First-principles data

| Formula | Space group | Method | Unit cell volume (8 atoms) [Å³] |
|---|---|---|---|
| MgBeO₂ | Pmc2₁ | r2SCAN | 73.06 |